Ag7NbS6 (space group #7)
functional: HSE06
calculated energy band gap: 1.69 eV

Rb2Ga2As2O (space group C2/m)
functional: r²SCAN+rVV10
calculated energy band gap: 1.34 eV

rhombohedral perovskite LaCuO3, +2.4% [0001] uniaxial strain
functional: r²SCAN+SOC
density of states within about 0.2 eV of the Fermi energy: 0.261 states/eV per atom
strain-induced change in total energy: 4.293 meV per atom
uniaxial stress σ (positive in tension): 4.980 GPa

ordered inverse spinel magnesium orthotitanate, Sm substituting for Mg, 4c lattice site at (0.25, 0.25, 0.38) in reduced coordinates
functional: r²SCAN with HSE06 band edges
remark: further charges may be stable
zero-phonon line for hole capture in charge state 0: 4.21 eV
reorganization energy for hole capture by the q = 0 defect: 0.97 eV
average phonon energy ⟨ħω⟩ for hole trapping at a defect of charge 0: 74 meV
HR factor S, lower limit (h⁺ capture, charge state 0): 13.2
ΔE_b (classical, nonradiative hole capture, q = 0): 2.70 eV
emission peak energy for radiative hole capture in charge state 0: 3.24 eV

ZrNbCr4 (space group #216)
functional: r²SCAN
number of electrons in occupied 4d states per Zr atom: 3.0
E_F-referenced center of mass of the occupied Zr 4d partial DOS: -2.09 eV
number of electrons in occupied 4d states per Nb atom: 4.2
E_F-referenced center of mass of the occupied Nb 4d partial DOS: -2.08 eV
number of electrons in occupied 3d states per Cr atom: 5.2
E_F-referenced center of mass of the occupied Cr 3d partial DOS: -1.87 eV

Cs3Cr2I9 (space group #194)
functional: r²SCAN+U+rVV10
elastic tensor component C11: 27.2 GPa
elastic tensor component C12: 9.5 GPa
elastic tensor component C13: 5.8 GPa
elastic tensor component C33: 26.5 GPa
elastic tensor component C44: 4.5 GPa

TlInGa2I4 (space group #10)
functional: r²SCAN+rVV10
nearest-neighbour bond length d(Ga–I): 3.26 Å
nearest-neighbour bond length d(In–I): 3.43 Å
nearest-neighbour bond length d(Tl–I): 3.45 Å

C12H34Cl2N4O2P2Pt (space group P-1)
functional: r²SCAN+rVV10
average volume of nitrogen atoms by Bader partitioning: 14.0 Å^3
average volume of hydrogen atoms by Bader partitioning: 5.6 Å^3
average volume of platinum atoms by Bader partitioning: 25.4 Å^3
average volume of carbon atoms by Bader partitioning: 10.0 Å^3
average volume of phosphorus atoms by Bader partitioning: 9.6 Å^3
average volume of oxygen atoms by Bader partitioning: 21.0 Å^3

Fe4O3F5 (space group #63)
functional: r²SCAN+U
elastic tensor component C44: 49.9 GPa
elastic tensor component C55: 60.3 GPa
elastic tensor component C66: 26.2 GPa

Y2PdGe (space group #11)
functional: PET-MAD-S 1.6 (machine-learned potential)
lowest optical-branch frequency at the BZ center (negative for an imaginary mode): 79.79 cm⁻¹

NpCuPO (space group P4/nmm)
functional: r²SCAN
calculated density: 9.73 g/cm3

HgGaAlSeTe3 (space group P1)
functional: PBEsol
K_0: 31 GPa